Calculated properties

r2SCAN+rVV10 run on K3Ac2BiSe6 [C2/m, monoclinic] finished: effective mass of holes at 4° to the a-axis = 2.2 mₑ, m_h* along b = 2.5 mₑ, effective mass of holes at 4° to the ab-plane normal = 19 mₑ
MACE-MPA-0 (machine-learned potential) run on Mn2Co2SiGe [P-6m2], (11-20) surface, 7.9 Å film finished: γ_surf = 1.78 J/m2
DFT-r2SCAN run on TiFe2Al5 [I4/mmm, tetragonal] finished: net magnetization = 0.56 μB per atom
r2SCAN0 run on W10O29 [P2/m] finished: formation energy = -2.20 eV per atom [measured: formation enthalpy -16200 kJ/mol for W20O58 (monoclinic)]
DFT-r2SCAN run on Y6CrSi2S14 [P1, triclinic] finished: highest phonon frequency ω_max = 577 cm⁻¹, ω_LO,max at Γ = 574 cm⁻¹, average phonon wavenumber = 228 cm⁻¹, Debye temperature θ_D from the average phonon frequency = 438 K, largest phonon band gap = 93 cm⁻¹, ZPVE = 42.5 meV atom⁻¹
DFT-r2SCAN run on Zr5SbAs2 [I4/mcm] finished: per-atom electron population of the occupied As(4s) states = 1.5, As 4s-band center vs. E_F (occupied states) = -11.87 eV, per-atom electron population of the occupied As(4p) states = 3.6, As 4p-band center vs. E_F (occupied states) = -4.05 eV
r2SCAN+rVV10 run on Ga–Sb–Te–Se glass (17 at.% Ga, 15 at.% Sb, 62 at.% Te and 6 at.% Se) (remark: a learned potential made the glass) finished: electronic dielectric constant = 14.5, static relative permittivity = 34.7
DFT-r2SCAN run on Mg2AgIn3 [Pmm2] finished: density of states at the Fermi level = 0.38 per eV per atom
r2SCAN+rVV10 run on Na2Cu2UTe4 [C2/m, monoclinic] finished: per-atom electron population of the occupied Cu(3d) states = 9.8, Cu 3d-band center vs. E_F (occupied states) = -2.71 eV, per-atom electron population of the occupied U(6d) states = 2.6, per-atom electron population of the occupied U(5f) states = 3.0, U 5f-band center vs. E_F (occupied states) = -1.07 eV, per-atom electron population of the occupied Te(5s) states = 1.7
BEEF-vdW run on Pt2AgCu4 [R3m, rhombohedral], (11-20)-oriented surface, 6.7 Å thick layer finished: mean density of states in a window of roughly ±0.2 eV centred on E_F = 0.505 states/eV per atom
DFT-r2SCAN run on Ca3Pd2 [R-3, rhombohedral] finished: V_zz at the Pd nucleus = -6.75 ×10²¹ V/m², η_Q(Pd) = 0.28, magnitude of the Pd quadrupole coupling constant = 108 MHz, highest pure quadrupole resonance frequency of palladium = 31.8 MHz
DFT-r2SCAN run on ZrNbO4 [I4_1md, tetragonal] finished: per-atom electron population of the occupied Zr(4d) states = 1.7, Zr 4d-band center vs. E_F (occupied states) = -6.60 eV, per-atom electron population of the occupied Nb(4d) states = 2.8, Nb 4d-band center vs. E_F (occupied states) = -5.33 eV, per-atom electron population of the occupied O(2p) states = 4.9, O 2p-band center vs. E_F (occupied states) = -5.82 eV
DFT-r2SCAN run on V2CuSn [P4_2/mmc, tetragonal] finished: site magnetic moment (max.) = 1.62 μ_B, volume magnetization μ_0M = 0.00 T, Fermi-level spin polarization magnitude = 0.00 %, ferromagnetic stabilization energy relative to the lowest competing magnetic order = -154 meV per magnetic atom
DFT-r2SCAN run on TiMo11 [Cmmm, orthorhombic] finished: shear modulus μ = 117 GPa, E = 304 GPa, Poisson ratio = 0.30, mass density = 9.77 g/cm^3, B = 258 GPa, universal anisotropy = 0.30
DFT-r2SCAN run on BaCu2HfS4 [I222, orthorhombic], +2.4% uniaxial strain parallel to [100] (remark: without LO-TO splitting) finished: highest optical phonon frequency at Γ = 356 cm⁻¹
r2SCAN+rVV10 run on rhombohedral TlSbTe2(0001)/SiO2(101) (P4_12_12) stack finished: shortest nearest-neighbor distance across the interface = 2.33 angstrom, interface dipole potential = -3.11 eV